At the r2SCAN+U level, Ni6(P3O10)(P2O7)2 in P21/m shows an electrons per atom (filled shells, Ni 3d) of 8.1, a band centre from the Fermi level (filled shells, Ni 3d) of -2.56 eV, an electrons per atom (filled shells, P 3p) of 1.1, a band centre from the Fermi level (filled shells, P 3p) of -5.75 eV, an electrons per atom (filled shells, O 2p) of 5.1 and a band centre from the Fermi level (filled shells, O 2p) of -3.35 eV. At the DFT (r2SCAN) level, La8In2Sn in Immm shows an electrons per atom (filled shells, La 5d) of 2.2, a band centre from the Fermi level (filled shells, La 5d) of -1.17 eV, an electrons per atom (filled shells, La 4f) of 0.1, a band centre from the Fermi level (filled shells, La 4f) of -0.84 eV, an electrons per atom (filled shells, In 5s) of 1.2 and a band centre from the Fermi level (filled shells, In 5s) of -5.34 eV.